Calculated properties

At the HSE06 hybrid DFT level, changchengite (IrBiS) shows a calculated energy gap of 1.4 eV.
According to HSE06 hybrid DFT, ZrBa2GeO6 in No. 194 has a calculated energy gap of 5.2 eV.
At the DFT (PBEsol) level, rock-salt ScN ((001) biaxial strain, ε = -1.2%) shows a calculated energy gap of 0.0 eV. Experiment gives unstrained ScN (Fm-3m) a band gap of 0.9 eV.
At the HSE06 hybrid DFT level, RbIn4Br5 in R-3m shows a calculated energy gap of 2.0 eV.